[r²SCAN+SOC] AuSn (space group P6/mmm, #191): cell volume V (Z = 3) = 144.4 Å³, volume per atom = 24.07 Å³
[PBE] Ga2(HPO3)3·H2O (space group P1, #1): cell volume = 321.2 Å³, number of atoms in the cell = 20, volume per atom = 16.06 Å³
[r²SCAN+D3(BJ)] C20H12N4NiS8 (space group P-1, #2): volume of the unit cell (Z = 1) = 560.0 Å³
[PBEsol] Pb3Zn2Sn3S8 (space group Cm, #8): volume of the unit cell (32 atoms) = 737.9 Å³
[r2SCAN] LaTeF (space group Pnma, #62): unit-cell volume = 309.4 Å³, number of atoms in the cell = 12, volume per atom = 25.78 Å³
[MACE-MPA-0 (machine-learned potential)] cubic MoC (space group Fm-3m, #225): unit cell volume = 82.64 Å³, number of atoms in the cell = 8
[MACE-MPA-0 (machine-learned potential)] Y2TaNO8 (space group Cm, #8): cell volume V = 308.5 Å³, number of formula units Z = 2, volume per atom = 12.85 Å³
[PET-OMAD-S (machine-learned potential)] LaAu4Al3 (space group P4/mmm, #123): unit cell volume (8 atoms) = 156.6 Å³